Calculated properties

At the r2SCAN+rVV10 level, triclinic RbRuHCl₆ (#2) shows an energy above hull (E_hull) of 41 meV/atom, a cohesive energy of 3.08 eV atom⁻¹ and a mass per unit volume of 3.18 g/cm³.
According to r2SCAN, Tl2CeNpO6 (Fm-3m) has an energy above hull (E_hull) of 56 meV/atom, a cohesive energy of 5.50 eV atom⁻¹, a mass per unit volume of 9.01 g/cm³ and a ΔHf (incl. SOC) of -2.544 eV atom⁻¹.
According to r2SCAN+rVV10, rhombohedral SnSiO₃ (#148) has an energy above hull (E_hull) of 50 meV/atom, a cohesive energy of 5.73 eV atom⁻¹, a mass per unit volume of 4.86 g/cm³ and a ΔHf (incl. SOC) of -2.364 eV atom⁻¹.
According to r2SCAN, monoclinic Cu₂ZrSe₂S (#12) has an energy above hull (E_hull) of 17 meV/atom, a cohesive energy of 4.51 eV atom⁻¹ and a mass per unit volume of 5.64 g/cm³.
According to r2SCAN+rVV10, monoclinic antimony oxybromide (#12) has an energy above hull (E_hull) of 7 meV/atom, a cohesive energy of 3.50 eV atom⁻¹, a mass per unit volume of 5.10 g/cm³ and a ΔHf (incl. SOC) of -1.114 eV atom⁻¹.
According to r2SCAN+rVV10, triclinic Cd(C₄H₃N₂Cl)₂(SCN)₂ (#2) has an energy above hull (E_hull) of 349 meV/atom, a cohesive energy of 4.79 eV atom⁻¹ and a mass per unit volume of 1.97 g/cm³.
At the r2SCAN level, Bi3TiNbO9 (I4mm) shows an energy above hull (E_hull) of 56 meV/atom, a cohesive energy of 5.24 eV atom⁻¹, a mass per unit volume of 8.24 g/cm³ and a ΔHf (incl. SOC) of -2.024 eV atom⁻¹.
At the r2SCAN level, pyrochlore yttrium hafnate shows an energy above hull (E_hull) of 34 meV/atom, a cohesive energy of 7.55 eV atom⁻¹, a mass per unit volume of 7.51 g/cm³ and a ΔHf (incl. SOC) of -3.833 eV atom⁻¹.